We ran PET-OMAD-S+D3(BJ) (machine-learned potential) on alpha-quartz germanium dioxide (space group P3221, No. 154) and found that its unit cell volume is 117.7 Å³ and its number of formula units Z is 3.